γ-MoC (P-6m2)
functional: mBEEF
conventional cell volume (2 atoms): 20.39 Å³

Mg2NbN3 (C2/c, monoclinic)
functional: r²SCAN
unit cell volume (24 atoms): 294.2 Å³

delafossite ScCuO2 (R-3m)
functional: HSE
unit-cell volume (hexagonal axes, 12 atoms): 153.4 Å³

Sc8CoCu2 (P-1)
functional: r²SCAN
unit cell volume: 225.4 Å³
number of atoms in the cell: 11

BaSr2Cd (I4/mmm, tetragonal)
functional: PET-OMat-S (machine-learned potential)
unit-cell volume (16 atoms): 755.2 Å³

NbWMoTe6 (P3m1, trigonal)
functional: vdW-DF3-opt1
unit cell volume: 229.8 Å³
number of formula units Z: 1
volume per atom: 25.53 Å³

Sr4Rh3 (I-43d, cubic)
functional: r²SCAN
unit cell volume: 752.9 Å³
number of atoms in the cell: 28

Cu2PbSnS5 (P3m1)
functional: vdW-DF-cx
volume of the conventional unit cell: 172.9 Å³
number of atoms in the cell: 9
volume per atom: 19.21 Å³

KGaTe2 (I4/mcm, tetragonal)
functional: r2SCAN+rVV10
volume of the unit cell (Z = 4): 503.7 Å³
volume per atom: 31.48 Å³

Sc3PN (Cmcm, orthorhombic)
functional: r2SCAN+rVV10
conventional cell volume (Z = 4): 312.4 Å³

HfSi7C8 (P3m1, trigonal)
functional: GFN1-xTB (tight binding)
conventional cell volume (16 atoms): 190.2 Å³

SrTaO3 (I4/mcm, tetragonal)
functional: GGA-PBEsol
unit cell volume (Z = 4): 258.6 Å³

HgOS (P6_3, hexagonal)
functional: HSEsol
cell volume V (Z = 8): 446.6 Å³
volume per atom: 18.61 Å³

Ba6IrPt (R3, rhombohedral)
functional: r²SCAN
cell volume (hexagonal axes): 1233 Å³
number of formula units Z: 3

PdNiGe (P4/nmm, tetragonal)
functional: PET-OMat-S (machine-learned potential)
unit cell volume (6 atoms): 83.00 Å³

B2 YZn (Pm-3m, cubic)
functional: PET-MAD-S 1.6 (machine-learned potential)
unit-cell volume: 45.43 Å³
number of atoms in the cell: 2

PtAu5 (Cmmm, orthorhombic)
functional: r²SCAN
cell volume: 207.2 Å³
number of atoms in the cell: 12
volume per atom: 17.27 Å³

Mn2Ir (I4_1/amd, tetragonal)
functional: r²SCAN
conventional cell volume (Z = 8): 330.5 Å³

Cr2GaGe (Pmm2, orthorhombic)
functional: r²SCAN
conventional cell volume (80 atoms): 1319 Å³

CoCu6Al7 (P2/m)
functional: HSE
cell volume (Z = 1): 180.0 Å³

ordered Zr0.5Ti0.5Si (Pmmm, orthorhombic)
functional: LDA
volume of the conventional unit cell (4 atoms): 62.07 Å³
volume per atom: 15.52 Å³

Mn2Pt9In (P4/mmm)
functional: r²SCAN
volume of the unit cell: 184.3 Å³
number of atoms in the cell: 12

ScSe (P-6m2, hexagonal)
functional: PET-MAD-S 1.6 (machine-learned potential)
unit cell volume (Z = 1): 41.27 Å³

RbAu3PI (P3m1, trigonal)
functional: MACE-MPA-0 (machine-learned potential)
unit cell volume (Z = 1): 212.2 Å³